DFT results

Q: What does r2SCAN+rVV10 give for CeHoH2I4 in P-6m2, #187?
A: The Ce spin moment magnitude (with SOC, without Ho 4f moments) is 0.92 Bohr magnetons and the total spin magnetisation with spin–orbit interaction, omitting the 4f moments on Ho is 0.99 μB per formula unit.